Calculated properties

Within HSE06, copper(II) metasilicate (CuSiO3) (Cm) (remark: another spin order may be lower) is found to have a total spin moment of 1.0 μB/formula unit.

Bi14WO24 (P1) was studied in r2SCAN, where its total spin moment equals 0.00 μB/formula unit.

Co5Pt2 (C2/m) was studied in HSEsol, where its total spin moment equals 10.70 μB/formula unit.

Ba2CePuO6 (Fm-3m) was studied in HISS (remark: another spin order may be lower), where its total spin moment equals 4.0 μB/formula unit.

Within r2SCAN, Mg2Al2O5 (C2/m) is found to have a total spin moment of 0.00 μB/formula unit.

CsCdMnCl5 (C2/c) was studied in r²SCAN+U+rVV10, where its total spin moment equals 0.00 μB/formula unit.

Within PBE, YNi4P2 (P4_2/mnm) is found to have a total spin moment of 0.00 μB/formula unit.

Hf4N3 (R3m) was studied in r2SCAN, where its total spin moment equals 0.68 μB/formula unit.

Within r2SCAN, CoPdNi4 (P2/m) (remark: another spin order may be lower) is found to have a total spin moment of 5.39 μB/formula unit.

Within PBEsol, KTlAg2Se2 (P2_1/m) is found to have a total spin moment of 0.00 μB/formula unit.

Pd3Zn5 (P4/mmm) was studied in r2SCAN, where its total spin moment equals 0.00 μB/formula unit.

V25O32 (P1) was studied in r²SCAN+U, where its total spin moment equals 0.00 μB/formula unit.

CsTaAs2 (C2/c) was studied in r²SCAN+rVV10, where its total spin moment equals 0.00 μB/formula unit.

Within r2SCAN, HfMnSi (Pnma) is found to have a total spin moment of 0.00 μB/formula unit.

Within MS1, neptunium monoselenide (NpSe) (Pm-3m) (remark: another spin order may be lower) is found to have a total spin moment of 4.94 μB/formula unit.

ScCoH2 (Pmmm) was studied in LDA, where its total spin moment equals 0.00 μB/formula unit.